Calculated properties

Compound & Space group & System & Functional & Result \\
\hline
inverse Heusler Fe$_{2}$CoSi & - & - & r²SCAN & volume 11 Å³ per atom \\
Rb$_{2}$PuO$_{2}$Cl$_{4}$ & C2/m, no. 12 & (110) facet, terminated by Cl over Rb & r2SCAN+rVV10 & calculated gap at face 1.28 eV \\
Ag$_{3}$PSe$_{4}$ & Pmn2$_{1}$, no. 31 & conduction-band electrons & HSE06 + SOC & Seebeck coefficient at 300 K (doping 1e+18 per cm³) -282 μV/K; Seebeck coefficient at 300 K (doping 1e+19 per cm³) -114 μV/K; Seebeck coefficient at 300 K (doping 1e+20 per cm³) -33 μV/K \\
GdMoO$_{5}$ & P2$_{1}$/c, no. 14 & - & r²SCAN & energy of formation -2.6 eV per atom \\